sinoite (disilicon dinitride oxide) was studied in r²SCAN, where its unit-cell volume (20 atoms) equals 237.4 Å³ and its volume per atom equals 11.87 Å³.

orthorhombic Al3InP2As2 (space group Pmm2, No. 25) was studied in PET-OMAD-S (machine-learned potential), where its volume of the unit cell (8 atoms) equals 182.5 Å³.

tetragonal ZrScInAl (space group I4/mmm, No. 139) was studied in GGA-PBEsol, where its unit cell volume (16 atoms) equals 320.4 Å³.

monoclinic Cd3SSeTe (space group Cc, No. 9) was studied in PET-OMat-S (machine-learned potential), where its conventional cell volume (24 atoms) equals 733.2 Å³.

Within r²SCAN, two-layer pseudowollastonite (monocalcium silicate) is found to have a cell volume (Z = 12) of 792.0 Å³.

Within GGA-PBEsol, orthorhombic TiMo5 (space group Cmmm, No. 65) is found to have a cell volume V (12 atoms) of 183.4 Å³.

monoclinic iron trigallide (space group P2/c, No. 13) was studied in r²SCAN, where its conventional cell volume equals 134.3 Å³ and its number of formula units Z equals 2.

La2Co2O3Te2 (space group I4/mmm) was studied in r²SCAN, where its unit-cell volume (18 atoms) equals 343.3 Å³.

rhombohedral TiHfCN (space group R3m, No. 160) was studied in PET-MAD-S 1.6 (machine-learned potential), where its unit cell volume (hexagonal axes, Z = 3) equals 131.8 Å³.

tetragonal FeIr4Al3 (space group P4/mmm, No. 123) was studied in r2SCAN+rVV10, where its cell volume equals 106.9 Å³ and its number of formula units Z equals 1.

Within r²SCAN, trigonal TlCa3InTe4 (space group P3m1, No. 156) is found to have a unit cell volume (Z = 1) of 300.7 Å³.

cubic Mn ferrite (space group Fd-3m, No. 227) was studied in GGA-PBEsol, where its conventional cell volume equals 538.3 Å³ and its number of atoms in the cell equals 56.

Within r2SCAN+rVV10, orthorhombic YNiIn2 (space group Cmcm, No. 63) is found to have a cell volume V (Z = 4) of 325.1 Å³.

ZnInGaTe4 (space group I-4) was studied in SOGGA, where its cell volume V (14 atoms) equals 426.5 Å³ and its volume per atom equals 30.46 Å³.

orthorhombic La2NiSi (space group Pmc2_1, No. 26) was studied in r2SCAN+rVV10, where its volume of the unit cell equals 190.6 Å³ and its number of atoms in the cell equals 8.

Within GGA-PBEsol, tetragonal Zr2Ti3WC6 (space group P4/mmm, No. 123) is found to have a unit-cell volume (Z = 1) of 131.1 Å³.